Cs₂TiGe₃O₉ (space group P6₃/m) by DFT-r2SCAN → unit cell volume (30 atoms) 470.4 Å³, volume per atom 15.68 Å³